{"compound": "NiAs-type CrTe", "method": "DFT-LDA", "orbital magnetic moment μL of the most magnetic species [Bohr magnetons]": 0.007}